Calculations on tetragonal K2PdCl4 (space group P4/mmm, No. 123) with r2SCAN+rVV10 yield a rms displacement at 298 K (K, c) of 0.142 Å, a rms displacement at 298 K (K, perpendicular to c) of 0.163 Å, a rms displacement at 298 K (Pd, c) of 0.140 Å, a rms displacement at 298 K (Pd, perpendicular to c) of 0.125 Å, a rms displacement at 298 K (Cl, c) of 0.171 Å and a rms displacement at 298 K (Cl, perpendicular to c) of 0.138 Å.
Calculations on cubic U6Co12Ge4C (space group Im-3m, No. 229) with r²SCAN yield a quadrupole coupling size (Ge) of 6.64 MHz, a highest NQR line (Ge) of 1.11 MHz and a field gradient Vzz (C) of 0.00 ×10²¹ V/m².
Calculations on spinel ZnFe2O4 (space group Fd-3m, No. 227) with r2SCAN+U yield a Curie Weiss temperature of -12 K. Experiment gives it a Curie-Weiss temperature of 100 K (spinel, approximate value, magnetic susceptibility).
With r2SCAN+rVV10, we obtain for AlSb a vibrational free energy (50 K) of 36 meV/atom, a vibrational free energy (100 K) of 32 meV/atom, a vibrational free energy (200 K) of 14 meV/atom, a vibrational free energy (298 K) of -15 meV/atom, a vibrational free energy (600 K) of -144 meV/atom and a vibrational free energy (1000 K) of -375 meV/atom.
Calculations on orthorhombic BeSiAsP (space group I212121, No. 24) with r²SCAN yield a highest polar longitudinal frequency of 580 cm-1.
With r2SCAN+U, we obtain for Cs3CoO4 (space group Pnma) an energy above hull of 37 meV/atom and a density of 4.87 g/cm³.
Calculations on Li2InNiF8 (space group Cmmm) (at 9 GPa) with HSE06 yield a longest distance from Ni to its first shell of neighbours of 1.899 Å and a change in volume of -10.12 %.
Calculations on Tm3Mg2Al2 (space group Cmmm) with r²SCAN yield a mean Bader basin volume (Tm) of 22.8 Å³, a mean Bader basin volume (Mg) of 22.5 Å³ and a mean Bader basin volume (Al) of 26.7 Å³.
With PBEsol+SOC, we obtain for orthorhombic Nb2CoNi3Si4 (space group C222, No. 21) a density of states within about 0.4 eV of the Fermi level of 0.590 states/eV per atom, a largest spin moment on one atom of 0.446 μB and a largest orbital moment on one atom, in size of 0.023 μB.
Calculations on tetragonal La2Pt4Si3Sb (space group P-4m2, No. 115) with r²SCAN yield an electrons per atom (filled shells, La 5d) of 2.2, a band centre from the Fermi level (filled shells, La 5d) of -2.97 eV, an electrons per atom (filled shells, La 4f) of 0.2, a band centre from the Fermi level (filled shells, La 4f) of -2.33 eV, an electrons per atom (filled shells, Pt 5d) of 8.9 and a band centre from the Fermi level (filled shells, Pt 5d) of -4.13 eV.
With r²SCAN, we obtain for hexagonal Ta2V2AuC3 (space group P63/mmc, No. 194) a states at Fermi level with spin-orbit coupling of 0.62 per eV per atom.
With PET-OMat-S (machine-learned potential), we obtain for tetragonal TiV3Ru8Ni4 (space group I4/mmm, No. 139) a transverse speed of sound in a polycrystal of 3.430 km/s and an elastic Debye temperature of 484.8 K.
With HSE06, we obtain for orthorhombic BaPbSi2O6 (space group Cmcm, No. 63) a theoretical band gap of 5.1 eV.
Calculations on La2N2S (space group C2/c) with HSE06 + spin-orbit coupling yield a undoped carriers of each sign (600 K) of 7.5e+14 per cm³ and a undoped carriers of each sign (900 K) of 1e+17 per cm³.
Calculations on orthorhombic BaRu2O6 (space group Pbam, No. 55) with r²SCAN yield a gap slope with pressure of -4.8 meV/GPa, a theoretical gap slope with log volume of 0.66 eV, a theoretical least direct gap slope with log volume of 0.57 eV, a log moment slope with log volume of 0.28 and a hydrostatic bulk modulus of 137 GPa.
Calculations on double perovskite La2NiRuO6 with HSE06 yield a theoretical band gap of 1.7 eV.
With r²SCAN, we obtain for the (100) surface of half-Heusler TiPtSn (space group F-43m) (ending in half a plane of Pt over TiSn) a work function of 4.2 eV.
Calculations on Li_Mg in trigonal Sr3Mg2Cu2As4 (space group P-3m1, No. 164) (at the allowed chemical potentials that minimize its formation energy) with r2SCAN with HSE06 band edges yield a formation energy with Fermi level in mid gap of -0.56 eV.
With r²SCAN, we obtain for monoclinic V5Se2S2 (space group C2/m, No. 12) a shear modulus of 48.8 GPa, a Young's modulus of 115 GPa, a Poisson ratio of 0.17, a density of 5.22 g/cm³, a hydrostatic bulk modulus of 58.1 GPa and a universal anisotropy index of 0.49.
Calculations on monoclinic Pt2SnBi3 (space group P21, No. 4) with r2SCAN+rVV10 yield a bulk modulus of 100 GPa.
Calculations on orthorhombic LiSr2NH2 (space group Pnma, No. 62) with r²SCAN yield an electron mass (along a) of 0.84 m_e, an electron mass (along b) of 3.3 m_e and an electron mass (along c) of 32 m_e.
Calculations on hexagonal Ce4OS6 (space group P63mc, No. 186) with r²SCAN yield a site moments (O) of -0.03 μB.
Calculations on hexagonal NbZrN2 (space group P-6m2, No. 187) with PBEsol+SOC (remark: doubtful: it includes the strain energy of another functional's geometry) yield a formation energy of -1.6 eV/atom.
With HSE06, we obtain for monoclinic HgFeCl2 (space group C2/m, No. 12) a theoretical band gap of 0.8 eV.